Computed values

- InCa3O (No. 221), under an applied pressure of 2 GPa: DFT (r2SCAN) (remark: doubtful) λep 0.419